DFT results

BaCu2As2 [I4/mmm] by r2SCAN => magnetic moment 0.00 μB/formula unit
BaSrSiS4 [P21/m] by r2SCAN => magnetic moment 0.00 μB per formula unit
Ti4Ag5Au [Amm2] by PBEsol (remark: another spin order may be lower) => magnetic moment 2.13 μB per formula unit
Li4MgSi [P-3m1] by r2SCAN => total magnetic moment 0.00 μB per formula unit
YF3 [Immm] by r2SCAN => magnetic moment 0.00 μB per formula unit
rhombohedral double perovskite lead scandium tantalate by PBE => total magnetic moment per formula unit 0.00 μB
RhCo2 [P-6m2] by LDA (remark: another spin order may be lower) => magnetic moment per formula unit 4.02 μB
Cu2Mg7Zn19Te27 [Imm2] by r2SCAN => magnetic moment per formula unit 0.00 μB
BaCaNdBiO6 [P-1] by r2SCAN (remark: 4f moments left out) => magnetic moment 0.00 μB/formula unit
NaBaBi [P-62m] by HSE06 => total magnetic moment per formula unit 0.00 μB
EuGd2Te4 [P2/m] by r2SCAN (remark: the magnetic order is undecided) => net moment per formula unit 21.0 μB
K2ZnSnTe4 [I-42m] by r2SCAN+rVV10 => total magnetic moment per formula unit 0.00 μB
VTi2NbO8 [Cmm2] by PBEsol (remark: another spin order may be lower) => magnetic moment 1.97 μB/formula unit
Sc4Ir3Tl2 [Cmmm] by r2SCAN => magnetic moment 0.00 μB/formula unit
CsAs3F10 [P21/m] by r2SCAN => net moment 0.00 μB/formula unit
Fe3Ni3Ge2 [P-4m2] by r2SCAN => total spin moment 9.17 μB/formula unit
Cs2HgSnS4 [I-42m] by r2SCAN+rVV10 => magnetic moment 0.00 μB/formula unit
CeNiP [P63/mmc] by r2SCAN => total magnetic moment per formula unit 1.01 μB
AuPbSn [F-43m] by PBEsol => total magnetic moment 0.00 μB per formula unit
HgPb [P63/mmc] by r2SCAN => magnetic moment 0.00 μB per formula unit
gamma-FeO(OH) [Cmc21] by r2SCAN+U+rVV10 => net moment 0.00 μB/formula unit
Cu3Sn [P4/nmm] by r2SCAN => net moment 0.00 μB/formula unit
Y2Pd2O7 [Fd-3m] by r2SCAN => magnetic moment 0.00 μB per formula unit
Rh2NbIn [I4/mmm] by r2SCAN+rVV10 => magnetic moment per formula unit 0.00 μB
BaSr2IrO5 [Immm] by r2SCAN (remark: the magnetic order is undecided) => magnetic moment per formula unit 0.00 μB
NbTi2O6 [P-3m1] by r2SCAN+D3(BJ)-ATM (remark: another spin order may be lower) => total spin moment per formula unit 1.00 μB
Re2Si [Pnma] by r2SCAN => net magnetic moment 0.00 μB per formula unit
Ti2CoAu [P4/mmm] by optB88-vdW (remark: another spin order may be lower) => net moment 0.80 μB/formula unit
K2Hg7 [P-3m1] by r2SCAN => total magnetic moment 0.00 μB/formula unit
CsCaVF6 [Imma] by PBE+U => total spin moment 0.00 μB per formula unit
Ti2Pd2Sn [R-3m] by PBEsol => magnetic moment 1.44 μB per formula unit
ScZrB2C [R3m] by r2SCAN => total magnetic moment 0.00 μB per formula unit